## V$_6$PdSi (vanadium palladium silicide) (space group Pm$\bar{3}$)
r2SCAN results
plasma frequency: 3.12 eV
root-mean-square Fermi velocity: 2.03 ×10⁵ m/s
figure of merit ρ$_{0λ}$: 11.2 ×10⁻¹⁶ Ω m²
transport spin polarization: -12 %

## Gd2Al3Ge4 (space group Cmce)
r2SCAN results
plasma frequency: 3.49 eV
root-mean-square Fermi velocity: 5.78 ×10⁵ m/s
figure of merit ρ$_{0λ}$: 26.3 ×10⁻¹⁶ Ω m²
min. plasma freq.: 2.02 eV
max. plasma freq.: 4.88 eV
figure of merit ρλ along the optimal transport axis: 16.5 ×10⁻¹⁶ Ω m²

## ZrCo$_2$RuB (zirconium cobalt ruthenium boride) (space group P4/mmm)
r2SCAN results
plasma frequency: 2.65 eV
root-mean-square Fermi velocity: 2.92 ×10⁵ m/s
figure of merit ρ$_{0λ}$: 21.8 ×10⁻¹⁶ Ω m²
min. plasma freq.: 2.24 eV
max. plasma freq.: 2.83 eV
figure of merit ρλ along the optimal transport axis: 19.3 ×10⁻¹⁶ Ω m²

## intermetallic GdYbAg$_2$ (space group Fm$\bar{3}$m)
r2SCAN results
plasma frequency: 4.34 eV
root-mean-square Fermi velocity: 4.28 ×10⁵ m/s
figure of merit ρ$_{0λ}$: 12.0 ×10⁻¹⁶ Ω m²